Formula	Symmetry	Method	Result
Cs3MgMn2Cl9	R3m	r2SCAN+U+rVV10	main component V$_{zz}$ of the EFG tensor at Mg -0.031 ×10²¹ V/m²; (V$_{xx}$ − V$_{yy}$)/V$_{zz}$ at the Mg site 0.03; absolute value of the nuclear quadrupole coupling constant of magnesium 0.149 MHz; highest NQR transition frequency for Mg 0.045 MHz
monoclinic CeCaK$_{2}$Te$_{4}$	P2/m	r2SCAN+rVV10	main component V$_{zz}$ of the EFG tensor at Ca 0.44 ×10²¹ V/m²; (V$_{xx}$ − V$_{yy}$)/V$_{zz}$ at the Ca site 0.07; absolute value of the nuclear quadrupole coupling constant of calcium 0.438 MHz; highest NQR transition frequency for Ca 0.094 MHz
SrCaY2Te4	P2/m	r2SCAN+rVV10	main component V$_{zz}$ of the EFG tensor at Sr -0.31 ×10²¹ V/m²; (V$_{xx}$ − V$_{yy}$)/V$_{zz}$ at the Sr site 0.64; absolute value of the nuclear quadrupole coupling constant of strontium 2.29 MHz; highest NQR transition frequency for Sr 0.369 MHz; main component V$_{zz}$ of the EFG tensor at Ca -0.07 ×10²¹ V/m²; (V$_{xx}$ − V$_{yy}$)/V$_{zz}$ at the Ca site 0.42
MgAg7In4	P-1	r2SCAN	main component V$_{zz}$ of the EFG tensor at Mg 2.17 ×10²¹ V/m²; (V$_{xx}$ − V$_{yy}$)/V$_{zz}$ at the Mg site 0.47; absolute value of the nuclear quadrupole coupling constant of magnesium 10.4 MHz; highest NQR transition frequency for Mg 3.01 MHz
Ag2TiI6O18	R-3	r2SCAN	main component V$_{zz}$ of the EFG tensor at Ag 5.85 ×10²¹ V/m²; (V$_{xx}$ − V$_{yy}$)/V$_{zz}$ at the Ag site 0.00; main component V$_{zz}$ of the EFG tensor at Ti 0.57 ×10²¹ V/m²; (V$_{xx}$ − V$_{yy}$)/V$_{zz}$ at the Ti site 0.00; absolute value of the nuclear quadrupole coupling constant of titanium 3.43 MHz; highest NQR transition frequency for Ti 0.735 MHz
orthorhombic arsenic monoselenide	Pmma	r2SCAN+rVV10	main component V$_{zz}$ of the EFG tensor at As 11.7 ×10²¹ V/m²; (V$_{xx}$ − V$_{yy}$)/V$_{zz}$ at the As site 0.84; absolute value of the nuclear quadrupole coupling constant of arsenic 87.9 MHz; highest NQR transition frequency for As 48.9 MHz; main component V$_{zz}$ of the EFG tensor at Se -47.8 ×10²¹ V/m²; (V$_{xx}$ − V$_{yy}$)/V$_{zz}$ at the Se site 0.27
MoCrNi2	I4/mmm	r2SCAN	main component V$_{zz}$ of the EFG tensor at Mo -0.33 ×10²¹ V/m²; (V$_{xx}$ − V$_{yy}$)/V$_{zz}$ at the Mo site 0.00; absolute value of the nuclear quadrupole coupling constant of molybdenum 0.177 MHz; highest NQR transition frequency for Mo 0.053 MHz; main component V$_{zz}$ of the EFG tensor at Cr -0.23 ×10²¹ V/m²; (V$_{xx}$ − V$_{yy}$)/V$_{zz}$ at the Cr site 0.00
tetragonal Rh$_{2}$La$_{2}$GeSi	P4mm	r2SCAN	main component V$_{zz}$ of the EFG tensor at Si -0.50 ×10²¹ V/m²; (V$_{xx}$ − V$_{yy}$)/V$_{zz}$ at the Si site 0.00
cubic InTi$_{3}$B	Pm$\bar{3}$m	r2SCAN	main component V$_{zz}$ of the EFG tensor at Ti -12.2 ×10²¹ V/m²; (V$_{xx}$ − V$_{yy}$)/V$_{zz}$ at the Ti site 0.01; absolute value of the nuclear quadrupole coupling constant of titanium 73.1 MHz; highest NQR transition frequency for Ti 15.7 MHz; main component V$_{zz}$ of the EFG tensor at In 0.17 ×10²¹ V/m²; (V$_{xx}$ − V$_{yy}$)/V$_{zz}$ at the In site 0.00
tetragonal Zn$_{3}$Ni$_{12}$Nb	P4/mmm	r2SCAN	main component V$_{zz}$ of the EFG tensor at Nb 0.66 ×10²¹ V/m²; (V$_{xx}$ − V$_{yy}$)/V$_{zz}$ at the Nb site 0.00; absolute value of the nuclear quadrupole coupling constant of niobium 5.11 MHz; highest NQR transition frequency for Nb 0.852 MHz
orthorhombic CdP$_{3}$	Pmmn	r2SCAN	main component V$_{zz}$ of the EFG tensor at Cd 3.37 ×10²¹ V/m²; (V$_{xx}$ − V$_{yy}$)/V$_{zz}$ at the Cd site 0.38
orthorhombic Ir$_{3}$Fe	Pmmm	r2SCAN	main component V$_{zz}$ of the EFG tensor at Fe -0.64 ×10²¹ V/m²; (V$_{xx}$ − V$_{yy}$)/V$_{zz}$ at the Fe site 0.10
tetragonal Ag$_{5}$BF$_{8}$	I$\bar{4}$	r2SCAN	main component V$_{zz}$ of the EFG tensor at B 0.077 ×10²¹ V/m²; (V$_{xx}$ − V$_{yy}$)/V$_{zz}$ at the B site 0.00; absolute value of the nuclear quadrupole coupling constant of boron 0.075 MHz; highest NQR transition frequency for B 0.038 MHz
TiV2Co	Immm	r2SCAN	main component V$_{zz}$ of the EFG tensor at Ti -1.09 ×10²¹ V/m²; (V$_{xx}$ − V$_{yy}$)/V$_{zz}$ at the Ti site 0.45; absolute value of the nuclear quadrupole coupling constant of titanium 6.49 MHz; highest NQR transition frequency for Ti 1.36 MHz; main component V$_{zz}$ of the EFG tensor at V -1.94 ×10²¹ V/m²; (V$_{xx}$ − V$_{yy}$)/V$_{zz}$ at the V site 0.85
rhombohedral Mn$_{3}$Tl$_{2}$CsCl$_{9}$	R$\bar{3}$m	r2SCAN+U+rVV10	main component V$_{zz}$ of the EFG tensor at Cs 2.01 ×10²¹ V/m²; (V$_{xx}$ − V$_{yy}$)/V$_{zz}$ at the Cs site 0.00; absolute value of the nuclear quadrupole coupling constant of cesium 0.167 MHz; highest NQR transition frequency for Cs 0.036 MHz; main component V$_{zz}$ of the EFG tensor at Tl 2.79 ×10²¹ V/m²; (V$_{xx}$ − V$_{yy}$)/V$_{zz}$ at the Tl site 0.00
K3Cr2HfSe6	C2/m	r2SCAN+rVV10	main component V$_{zz}$ of the EFG tensor at Cr -2.49 ×10²¹ V/m²; (V$_{xx}$ − V$_{yy}$)/V$_{zz}$ at the Cr site 0.35; absolute value of the nuclear quadrupole coupling constant of chromium 9.02 MHz; highest NQR transition frequency for Cr 4.60 MHz; main component V$_{zz}$ of the EFG tensor at Hf 6.18 ×10²¹ V/m²; (V$_{xx}$ − V$_{yy}$)/V$_{zz}$ at the Hf site 0.66